Compound	Space group	Functional	Remark	Result
HfZr2VN4	C2/m, No. 12	r2SCAN meta-GGA	another spin order may be lower	total magnetic moment per formula unit 1.71 μB
MoTe2	P-62c, No. 190	r2SCAN+rVV10	-	magnetic moment 0.00 μB per formula unit
Cr3Re2	I4/mmm, No. 139	DFT (PBE)	-	magnetic moment 0.00 μB/formula unit
Sc2SnTe4	C2/m, No. 12	r2SCAN meta-GGA	-	magnetic moment 0.00 μB/formula unit
BaPb3Fe2Nb2O12	P4_2nm, No. 102	r2SCAN meta-GGA	-	magnetic moment per formula unit 0.00 μB
Ca4NiZn3	Pmm2, No. 25	r2SCAN meta-GGA	-	magnetic moment 0.00 μB per formula unit
TiVAl4B12	P6/mmm	r2SCAN meta-GGA	the magnetic order is undecided	total magnetic moment 0.50 μB per formula unit
CuInSiS4	I-4, No. 82	r2SCAN meta-GGA	-	net magnetic moment 0.00 μB/formula unit
Ru4RhCo3	Pmm2	DFT (PBEsol)	doubtful; another spin order may be lower	magnetic moment 2.51 μB/formula unit
AlCr2S4	Fd-3m, No. 227	r2SCAN meta-GGA	the magnetic order is undecided	magnetic moment 6.82 μB per formula unit
double perovskite Sr2ErMoO6	-	r2SCAN meta-GGA	4f moments left out; the magnetic order is undecided	magnetic moment 1.0 μB/formula unit
Mg6Pt	Cmcm, No. 63	r2SCAN meta-GGA	-	total spin moment 0.00 μB/formula unit
PdTi3O8	Pmmm, No. 47	HSE06 hybrid DFT	-	net magnetic moment per formula unit 0.00 μB
NiRhTeO6	P42nm	r2SCAN+U	the magnetic order is undecided	net moment 3.00 μB per formula unit
BiGaO3	Pnma, No. 62	r2SCAN meta-GGA	-	magnetic moment 0.00 μB/formula unit
Ag2MnAuBr6	R3, No. 146	r2SCAN+U+rVV10	-	net magnetic moment per formula unit 4.23 μB
Nb2ZnAl5	P4/mmm, No. 123	r2SCAN meta-GGA	-	net moment 0.00 μB per formula unit
Ba4Be3SiO6N2	C2	r2SCAN+rVV10	-	total magnetic moment per formula unit 0.00 μB
RbK3Pd2C4	Pm, No. 6	r2SCAN+rVV10	-	net moment 0.00 μB per formula unit
LiBe3BO5	P2_1, No. 4	r2SCAN meta-GGA	-	total magnetic moment 0.00 μB per formula unit
AgCdInS3	Cc, No. 9	r2SCAN+rVV10	-	magnetic moment 0.00 μB/formula unit
TiNb3Co8	P3m1	r2SCAN meta-GGA	doubtful; another spin order may be lower	total spin moment 9.24 μB per formula unit
URh2Sn	I4/mmm, No. 139	r2SCAN meta-GGA	-	total spin moment 2.63 μB/formula unit
Sr2LuRuO6	P21/c	DFT (PBE)	-	magnetic moment 0.00 μB/formula unit